First-principles data

We ran r²SCAN on Hf3Cu [P4/mmm, tetragonal] and found that its modulus of rigidity (G) is 54.0 GPa, its modulus of elasticity is 141 GPa, its Poisson's ratio is 0.30, its crystallographic density Dx is 12.8 g/cm³, its hydrostatic bulk modulus is 119 GPa and its elastic anisotropy (universal index) is 0.26.
When KV6O11 [P21] is calculated with r2SCAN+U, the modulus of rigidity (G) is 72.6 GPa, the modulus of elasticity is 192 GPa, the Poisson's ratio is 0.32, the crystallographic density Dx is 4.52 g/cm³, the hydrostatic bulk modulus is 177 GPa and the elastic anisotropy (universal index) is 1.1.
When C7H5CdN3S2 [P21/c, monoclinic] is calculated with r2SCAN+rVV10, the modulus of rigidity (G) is 6.7 GPa, the modulus of elasticity is 17.6 GPa, the Poisson's ratio is 0.31, the crystallographic density Dx is 2.18 g/cm³, the hydrostatic bulk modulus is 14.4 GPa and the elastic anisotropy (universal index) is 1.3.
When ordered Sr0.5Ca0.5Ag2In [R-3m, rhombohedral] is calculated with r²SCAN, the modulus of rigidity (G) is 20.0 GPa, the modulus of elasticity is 50.8 GPa, the Poisson's ratio is 0.27, the crystallographic density Dx is 6.78 g/cm³, the hydrostatic bulk modulus is 24.3 GPa and the elastic anisotropy (universal index) is 3.6.
When Sr2PdZn2P3 [P63/mmc] is calculated with r²SCAN, the modulus of rigidity (G) is 42.5 GPa, the modulus of elasticity is 107 GPa, the Poisson's ratio is 0.26, the crystallographic density Dx is 4.97 g/cm³, the hydrostatic bulk modulus is 74.1 GPa and the elastic anisotropy (universal index) is 0.12.
When BaAc2ZnO5 [I4/mcm, tetragonal] is calculated with r²SCAN, the modulus of rigidity (G) is 53.6 GPa, the modulus of elasticity is 138 GPa, the Poisson's ratio is 0.29, the crystallographic density Dx is 8.25 g/cm³, the hydrostatic bulk modulus is 108 GPa and the elastic anisotropy (universal index) is 0.01.
When ordered Mg0.5Zn0.5FeGe [P4/nmm, tetragonal] is calculated with r²SCAN, the modulus of rigidity (G) is 48 GPa and the modulus of elasticity is 122 GPa.
When Fe2Zn5 [P4/mbm, tetragonal] is calculated with r²SCAN, the modulus of rigidity (G) is 53.8 GPa, the modulus of elasticity is 138 GPa, the Poisson's ratio is 0.28, the crystallographic density Dx is 7.50 g/cm³, the hydrostatic bulk modulus is 104 GPa and the elastic anisotropy (universal index) is 1.1.
When LuNiGe2 [Immm, orthorhombic] is calculated with r²SCAN, the modulus of rigidity (G) is 61.4 GPa, the modulus of elasticity is 157 GPa, the Poisson's ratio is 0.28, the crystallographic density Dx is 9.35 g/cm³, the hydrostatic bulk modulus is 117 GPa and the elastic anisotropy (universal index) is 0.34.
We ran r²SCAN on V2RhIr3 [Cmmm, orthorhombic] and found that its modulus of rigidity (G) is 160 GPa, its modulus of elasticity is 410 GPa, its Poisson's ratio is 0.28, its crystallographic density Dx is 15.8 g/cm³, its hydrostatic bulk modulus is 308 GPa and its elastic anisotropy (universal index) is 0.40.
When MnTiO4 [P21212] is calculated with r2SCAN+U, the modulus of rigidity (G) is 121 GPa and the modulus of elasticity is 309 GPa.
When Al2SiO5 [Pnnm, orthorhombic] is calculated with r²SCAN, the modulus of rigidity (G) is 97.9 GPa, the modulus of elasticity is 244 GPa, the Poisson's ratio is 0.24, the crystallographic density Dx is 3.15 g/cm³, the hydrostatic bulk modulus is 156 GPa and the elastic anisotropy (universal index) is 0.21. Experiment gives it a shear modulus of 100.4 GPa (andalusite, single crystal, Voigt average from single-crystal constants, Brillouin scattering), a Poisson's ratio of 0.246 (andalusite, single crystal, 298 K, Hill average from single-crystal elastic constants, Brillouin scattering), a density of 3.16 g/cm³ (andalusite, printed as specific gravity) and a bulk modulus of 151 GPa (andalusite, isothermal, K' fixed at 4). Experiment gives Al2SiO5 (sillimanite, Pnma) a Young's modulus of 235.9 GPa.
When MnFeGa2 [P4/mmm] is calculated with r²SCAN, the modulus of rigidity (G) is 65 GPa and the modulus of elasticity is 165 GPa.
We ran r²SCAN on Zr2Fe2In [Cmmm] and found that its modulus of rigidity (G) is 48 GPa and its modulus of elasticity is 125 GPa.
When orthorhombic MnNiGe is calculated with r²SCAN, the modulus of rigidity (G) is 52 GPa and the modulus of elasticity is 137 GPa.
When Ba2InSi [Amm2, orthorhombic] is calculated with r²SCAN, the modulus of rigidity (G) is 15.0 GPa, the modulus of elasticity is 37.7 GPa, the Poisson's ratio is 0.26, the crystallographic density Dx is 4.70 g/cm³, the hydrostatic bulk modulus is 25.0 GPa and the elastic anisotropy (universal index) is 0.87.